Calculated properties

compound & symmetry & theory & remark & result \\
\hline
Pd2InTe & P-6m2 & rVV10 & - & cell volume 86.88 Å³; number of formula units Z 1 \\
HfTiSi2O8 & I-4m2 & r2SCAN0+SOC & - & unit cell volume (24 atoms) 241.6 Å³; volume per atom 10.07 Å³ \\
HgSr & Pm$\bar{3}$m & RPBE & - & conventional cell volume 60.52 Å³; number of formula units Z 1 \\
Al$_6$Ni$_2$Rh$_3$Pt & I4mm & r2SCAN+rVV10 & - & unit cell volume 308.4 Å³; number of formula units Z 2 \\
Heusler AlAu$_2$Sc & - & revTPSS & - & conventional cell volume 277.0 Å³; number of formula units Z 4 \\
CrTl$_2$CsCl$_6$ & P2$_1$/c & r2SCAN+U+rVV10 & - & volume of the unit cell (Z = 2) 587.0 Å³ \\
AlGaZnSe$_4$ & I$\bar{4}$ & r²SCAN & - & volume of the unit cell 339.0 Å³; number of atoms in the cell 14 \\
Mo$_2$ZrHf$_3$N$_6$ & P$\bar{6}$m2 & MS-PBEl & - & volume of the conventional unit cell 132.9 Å³; number of formula units Z 1 \\
Sc$_3$YCNS$_2$ & C2/m & PBEsol & - & unit-cell volume 488.2 Å³; number of atoms in the cell 32 \\
Mn$_2$GeI$_6$ & P$\bar{3}$1m & LDA & - & conventional cell volume (Z = 1) 283.2 Å³ \\
Sn$_4$Au$_2$Pd & R$\bar{3}$m & SevenNet-l3i5 (machine-learned potential) & - & volume of the conventional unit cell (hexagonal axes) 499.3 Å³; number of atoms in the cell 21 \\
Al$_2$Th$_2$C$_3$ & C2/m & r²SCAN & - & conventional cell volume (14 atoms) 221.8 Å³; volume per atom 15.84 Å³ \\
MoW$_3$Se$_8$ & Imm2 & GFN1-xTB (tight binding) & - & unit cell volume 457.0 Å³; number of formula units Z 2; volume per atom 19.04 Å³ \\
PbVZr & I4/mmm & PBEsol & - & volume of the conventional unit cell (12 atoms) 238.1 Å³; volume per atom 19.84 Å³ \\
silver aluminum sulfide & P4$_2$/m & r²SCAN & - & volume of the unit cell 219.3 Å³; number of atoms in the cell 8; volume per atom 27.42 Å³ \\
silicon tetrafluoride & I$\bar{4}$3m & HSE06+D3 & doubtful: two programs disagree under rVV10 & unit cell volume (10 atoms) 159.6 Å³ \\